SrPd5Si2 (Immm); DFT (r2SCAN); unit cell volume (Z = 2) 275.4 Å³
LuAuO2 (P63/mmc); PBE0+SOC; cell volume 126.0 Å³; number of formula units Z 2
Lu9V10Ge10 (Immm); DFT (PBE); cell volume V (Z = 2) 1059 Å³; volume per atom 18.26 Å³
Bi4P3Te (Pm); DFT (r2SCAN); volume of the unit cell (Z = 1) 227.8 Å³
Nb2CoAl4 (Cm); PET-OMat-S (machine-learned potential); volume of the conventional unit cell 217.3 Å³; number of formula units Z 2
Nb2AuN (Cmcm); DFT (r2SCAN); unit cell volume 229.0 Å³; number of atoms in the cell 16; volume per atom 14.31 Å³
ScTiNi4Al2 (P4/mmm); hybrid DFT (HSE06); unit-cell volume 104.4 Å³; number of atoms in the cell 8
BaPtInSn2 (Imm2); PET-MAD-S 1.6 (machine-learned potential); unit cell volume 269.8 Å³; number of atoms in the cell 10
Ag2Al (Fm-3m); r2SCAN-L; cell volume 231.5 Å³; number of atoms in the cell 12
Sr3Al2As4 (C2/c); DFT (PBEsol); unit cell volume (Z = 4) 946.5 Å³
Al2Ga3Sb2As3 (Cm); DFT (r2SCAN); volume of the conventional unit cell 503.0 Å³; number of atoms in the cell 20
Ru4Ir3 (R-3m); DFT (r2SCAN); unit cell volume (hexagonal axes, Z = 3) 290.2 Å³
Sc4MgCo6Ge6 (Im-3m); DFT (r2SCAN); conventional cell volume (Z = 2) 510.7 Å³; volume per atom 15.02 Å³
rock-salt CdS; DFT (PBEsol); conventional cell volume 156.7 Å³; number of atoms in the cell 8; volume per atom 19.58 Å³
GaN (P6_3/mmc); DFT (PBEsol); conventional cell volume (Z = 2) 38.56 Å³
CdHgS2 (C2); PET-OMat-S+D3(BJ) (machine-learned potential); volume of the unit cell 534.7 Å³; number of formula units Z 6
Ta (Im-3m); DFT (r2SCAN); unit cell volume (2 atoms) 36.25 Å³; volume per atom 18.12 Å³
B12AsP (R3m); DFT (PBEsol); unit cell volume (hexagonal axes) 375.1 Å³; number of atoms in the cell 42
Pd6Ga2B (P21/c); DFT (r2SCAN); unit cell volume 254.9 Å³; number of atoms in the cell 18
In3Al2N5 (Imm2); PET-MAD-S 1.6 (machine-learned potential); cell volume V 265.8 Å³; number of formula units Z 2; volume per atom 13.29 Å³
InGaAlSb3 (P3m1); DFT (PBE); cell volume (Z = 1) 194.4 Å³
SrSi2 (P-3m1); DFT (LDA); volume of the unit cell 66.47 Å³; number of atoms in the cell 3
La2AgCuSi2 (P-6m2); r2SCAN+D4; cell volume (Z = 1) 134.3 Å³
MgRuB (Cmcm); DFT (r2SCAN); unit cell volume 154.9 Å³; number of formula units Z 4